First-principles data

We ran DFT (r2SCAN) on CsInO2 [I-42d, No. 122] and found that its density is 5.53 g/cm3 and its cohesive energy Ec is 3.87 eV/atom. When MgCoSi2 [Cmcm, No. 63] is calculated with DFT (r2SCAN), the density is 4.26 g/cm3, the energy above the convex hull of competing phases is 55 meV atom⁻¹, the cohesive energy Ec is 4.23 eV/atom and the Fermi-level density of states is 0.33 per eV per atom. We ran DFT (r2SCAN) on In3SeS [P2/m, No. 10] and found that its density is 5.823 g/cm3, its mean nearest-neighbour distance is 2.798 Å, its unit cell dimension a is 6.942 Å, its lattice constant b is 4.010 Å, its lattice parameter c is 9.616 Å and its ∠(a, c) of the conventional cell is 104.0 degrees. We ran r²SCAN+rVV10 on amorphous Si85P15 oxide (remark: a learned potential made the glass; the cells have voids) and found that its density is 2.27 g/cm3. We ran r²SCAN+rVV10 on a-In2O3–SnO2–GeO2 (24.2 mol% In2O3, 48.4 mol% SnO2, 27.3 mol% GeO2) (remark: a learned potential made the glass) and found that its density is 6.24 g/cm3. When Y8Si11 [P-6m2, No. 187] is calculated with DFT (r2SCAN), the density is 3.97 g/cm3, the energy above the convex hull of competing phases is 156 meV atom⁻¹, the cohesive energy Ec is 5.07 eV/atom and the Fermi-level density of states is 0.70 per eV per atom. When BaW2O6 [C2/m] is calculated with r²SCAN+U, the density is 7.08 g/cm3 and the energy above the convex hull of competing phases is 68 meV atom⁻¹. We ran DFT (r2SCAN) on Cs2Sn2S3 [I213, No. 199] and found that its density is 3.47 g/cm3, its energy above the convex hull of competing phases is 59 meV atom⁻¹ and its cohesive energy Ec is 3.32 eV/atom. When Cd2Nb2O7 (Fd-3m) is measured, the density is 6.28 g/cm³ (cubic, 298 K). We ran DFT (r2SCAN) on cubic pyrochlore Cd2Nb2O7 and found that its density is 6.19 g/cm3, its energy above the convex hull of competing phases is 13 meV atom⁻¹ and its cohesive energy Ec is 5.52 eV/atom. We ran DFT (r2SCAN) on Zn6O5F2 [I-4m2, No. 119] and found that its density is 5.45 g/cm3, its energy above the convex hull of competing phases is 50 meV atom⁻¹ and its cohesive energy Ec is 3.71 eV/atom. Experimentally, Sr2AlTaO6 (Fm-3m) has a = 7.791 Å (double perovskite). When double perovskite Sr2AlTaO6 [Fm-3m, No. 225] is calculated with hybrid DFT (HSE06), the density is 6.761 g/cm3, the mean nearest-neighbour distance is 2.088 Å, the unit cell dimension a is 7.779 Å and the Sr-site bond length averaged over the 12 nearest neighbours is 2.751 Å. In experiments on CoO (Fm-3m), the density is 6.44 g/cm³ (single crystal, 298 K). When CoO [P63/mmc, No. 194] is calculated with r²SCAN+U, the density is 6.40 g/cm3 and the energy above the convex hull of competing phases is 106 meV atom⁻¹. We ran DFT (r2SCAN) on ScCuAl4 [P4/mmm] and found that its density is 3.82 g/cm3, its energy above the convex hull of competing phases is 16 meV atom⁻¹, its cohesive energy Ec is 4.11 eV/atom and its Fermi-level density of states is 0.24 per eV per atom. We ran r²SCAN+rVV10 on a-SiO2–Nb2O5–Ta2O5–PbO (48.9 mol% SiO2, 23.7 mol% Nb2O5, 20.1 mol% Ta2O5, 7.2 mol% PbO) (remark: a learned potential made the glass) and found that its density is 4.60 g/cm3.